NaPbLaBr6 [P-31c] by r2SCAN+rVV10 shifted to the HSE06 gap -> refractive index for 589 nm light polarised normal to the c axis 2.01, refractive index at 589 nm for light polarized along c 1.99
CaCl2-type CaBr2 [Pnnm] by r2SCAN+rVV10 shifted to the HSE06 gap -> RI at 589 nm (along a) 1.78, refractive index for 589 nm light polarised parallel to the b-axis 1.79, refractive index at 589 nm for light polarized along c 1.81
C12H14N2O6P2Zn [P-1, No. 2] by r2SCAN+rVV10 shifted to the HSE06 gap -> index of refraction at 589 nm for light polarized 38° from the c-axis 1.58, refractive index for 589 nm light polarised at an angle of 9° to the b-axis 1.83, refractive index at 589 nm in a direction 41° from the a axis 1.98
CuBe2GaTe4 [I-42m] by r2SCAN+rVV10 shifted to the HSE06 gap -> refractive index for 589 nm light polarised normal to the c axis 3.20, refractive index at 589 nm for light polarized along c 3.16
Cs2PdBr3F [Amm2] by r2SCAN+rVV10 shifted to the HSE06 gap -> RI at 589 nm (along a) 1.67, refractive index for 589 nm light polarised parallel to the b-axis 1.96, refractive index at 589 nm for light polarized along c 1.84
RbTlNpF6 [P-31c] by r2SCAN shifted to the HSE06 gap -> refractive index for 589 nm light polarised normal to the c axis 1.55, refractive index at 589 nm for light polarized along c 1.54
InHf2(PO4)3 [R-3c, No. 167] by r2SCAN shifted to the HSE06 gap -> refractive index for 589 nm light polarised normal to the c axis 1.77, refractive index at 589 nm for light polarized along c 1.80
Na2MnCr2O6 [C2/m] by r2SCAN+U shifted to the HSE06 gap -> n(589 nm, E ⊥ ab) 1.93, RI at 589 nm (along a) 2.24, refractive index for 589 nm light polarised parallel to the b-axis 2.25
Rb3NaAu2Bi2 [Pm, No. 6] by r2SCAN shifted to the HSE06 gap with spin–orbit coupling -> refractive index at 589 nm in a direction 32° from the a axis 2.82, refractive index for 589 nm light polarised parallel to the b-axis 4.33, index of refraction at 589 nm for light polarized 50° from the c-axis 4.38
K2Sn3Br8 [C2/m] by r2SCAN+rVV10 shifted to the HSE06 gap -> RI at 589 nm (along a) 2.12, refractive index for 589 nm light polarised parallel to the b-axis 2.13, n(589 nm, E ⊥ ab) 2.14
Tb4Si2O7S3 [I4_1/amd, No. 141] by r2SCAN shifted to the HSE06 gap -> refractive index for 589 nm light polarised normal to the c axis 2.23, refractive index at 589 nm for light polarized along c 2.24
In2Sn3S7 [P21/m] by r2SCAN shifted to the HSE06 gap -> index of refraction at 589 nm for light polarized 33° from the c-axis 3.20, refractive index for 589 nm light polarised parallel to the b-axis 3.43, refractive index at 589 nm in a direction 17° from the a axis 3.75